crystal; symmetry; case; theory; remark; result
ScRu2Si2; I4/mmm; -; PBEsol+DMFT; -; "largest persistent d-electron local moment in the paramagnet 0.040 Bohr magnetons; largest instantaneous d-electron local moment 1.408 Bohr magnetons; m*/m_band 1.065"
Ag2RhO2F; P-3m1; -; optB88-vdW; -; heat of formation -0.83 eV atom⁻¹
C10H14MnO9; P-1; -; r²SCAN+rVV10; -; "me* along b 2.9 m_0; effective mass of electrons at an angle of 3° to the crystallographic a axis 21 m_0"
Li2Sn3S4; R-3m; (10-14) surface; r²SCAN+rVV10; perhaps lowered by a distortion; γ_surf 0.17 J m⁻²
SrCaLaBiO6; Pc; -; DD-r²SCANH with spin-orbit coupling; -; DD-r2SCANH minimum direct gap minus fundamental gap 0.23 eV
enargite-type Cu3PS4; -; -; r²SCAN; -; "slope of the VB edge energy vs. temperature at T = 300 K in a fixed cell 0.01 meV/K; zero-point shift ΔE_VBM without lattice expansion 19 meV; valence band edge shift at 300 K (fixed lattice) 16 meV"
Ti4NbB6; Cmmm; -; r²SCAN; -; bulk modulus K 236 GPa
Al6C3N2; R-3m; holes; HSE06 with spin–orbit coupling; -; "thermoelectric power (TEP) at 900 K with doping of 1e+18 per cubic centimetre -179 μV K⁻¹; thermoelectric power (TEP) at 900 K with doping of 1e+19 per cubic centimetre -144 μV K⁻¹; thermoelectric power (TEP) at 900 K with doping of 1e+20 per cubic centimetre 176 μV K⁻¹; thermoelectric power (TEP) at 900 K with doping of 1e+21 per cubic centimetre 131 μV K⁻¹"